First-principles data

ordered ScP0.25Sb0.75 [Cmmm] by DFT (r2SCAN) (remark: without LO-TO splitting) -> highest zone-center phonon frequency 274 cm-1
Ga1 La1 Se2 [Cm] by r2SCAN+rVV10 -> mean phonon frequency (La) 115 cm-1, mean phonon frequency (Ga) 132 cm-1, mean phonon frequency (Se) 136 cm-1